First-principles data

Crystal  Space group  Functional  Wavelength at the reflectance minimum [nm]  R at the reflectance dip [%]
tetragonal Y$_{2}$Cu$_{3}$ZnAl$_{4}$ intermetallic  #115  DFT-r2SCAN  580  35